[revTPSS] PbSn3Te2Se2 (Cmmm): average volume per atom = 30.0 A^3/atom